First-principles data

La₄TiCAs₄ (space group P-6m2) was studied in PET-OMat-S (machine-learned potential), where its unit cell volume (Z = 1) equals 323.8 Å³.
Fe₂Pd₃Pt₃ (space group Fmmm) was studied in HSE06 hybrid DFT, where its unit cell volume equals 465.8 Å³ and its number of formula units Z equals 4.
Within GGA-PBEsol, Sr2CrVO6 (space group P4/mmm) (remark: not the ground state) is found to have a unit cell volume (10 atoms) of 110.0 Å³.
Within r2SCAN meta-GGA, Zr2Sb2S (space group I4/mmm) is found to have a cell volume V (10 atoms) of 377.7 Å³.
Within CHGNet 0.3.0 (machine-learned potential), CaCd2C3N6 (space group C2/m) is found to have a volume of the unit cell (24 atoms) of 338.8 Å³.
Within PET-MAD-S 1.6 (machine-learned potential), Zr₂W₃N₅ (space group P-6m2) is found to have a volume of the conventional unit cell (10 atoms) of 109.4 Å³.
Within PBE+D3(BJ), BiSbS₃ (space group Cm) is found to have a cell volume V of 485.3 Å³ and a number of atoms in the cell of 20.
Na₂CdPuSe₄ (space group P2/m) was studied in r2SCAN+rVV10, where its unit cell volume equals 197.7 Å³ and its number of formula units Z equals 1.
Within r2SCAN+rVV10, CaCd₂Br₆ (space group P-31m) is found to have a volume of the unit cell of 269.1 Å³ and a number of formula units Z of 1.
Within SevenNet-0 (machine-learned potential), ZrTi₂ (space group P6/mmm) is found to have a unit cell volume of 58.30 Å³ and a number of atoms in the cell of 3.
Within r2SCAN+rVV10, BaSr₂Bi₂ (space group P-3m1) is found to have a volume of the unit cell (5 atoms) of 218.9 Å³.
Within r2SCAN meta-GGA, IrSiP (space group Pmn2₁) is found to have a unit cell volume (6 atoms) of 91.08 Å³.
Within rVV10, RhPt (space group Pm-3m) is found to have a volume of the conventional unit cell of 31.38 Å³ and a number of formula units Z of 1.
Within r2SCAN+U+rVV10, Cu₂(HCO₃)(NO₃)₃ (space group P2₁) is found to have a unit cell volume (38 atoms) of 447.6 Å³ and a volume per atom of 11.78 Å³.
Within DFT-LDA, HfTiSi (space group I4/mmm) is found to have a unit cell volume of 195.2 Å³ and a number of atoms in the cell of 12.
Within r2SCAN meta-GGA, Zr₆FeAl₂ (space group P-62m) is found to have a conventional cell volume (9 atoms) of 182.6 Å³ and a volume per atom of 20.29 Å³.
IrCuAl₂ (space group P4/mmm) was studied in GGA-PBE, where its volume of the conventional unit cell equals 54.16 Å³, its number of atoms in the cell equals 4 and its volume per atom equals 13.54 Å³.
Within rigid-ion Morse (force field), BaZrSi3O9 (space group P-6c2) is found to have a unit-cell volume of 411.5 Å³ and a number of formula units Z of 2.
Within r2SCAN meta-GGA, YVFe₄ (space group F-43m) is found to have a cell volume V of 355.9 Å³ and a number of formula units Z of 4.
Pt₇Ni₅ (space group Pmm2) was studied in PET-OMat-S (machine-learned potential), where its volume of the conventional unit cell equals 165.4 Å³ and its number of formula units Z equals 1.
Within GGA-PBEsol, kesterite copper zinc tin selenide (space group I-4) is found to have a unit-cell volume of 374.2 Å³, a number of formula units Z of 2 and a volume per atom of 23.39 Å³.
KZnGa₃P₄ (space group R3m) was studied in r2SCAN meta-GGA, where its unit cell volume (hexagonal axes, 27 atoms) equals 577.0 Å³.
Within r2SCAN+rVV10, PbFCl-type barium fluoride iodide is found to have a conventional cell volume (Z = 2) of 170.9 Å³.
CsK₃Au₂BiSb (space group Pm) was studied in r2SCAN+D4, where its cell volume V (Z = 1) equals 291.3 Å³.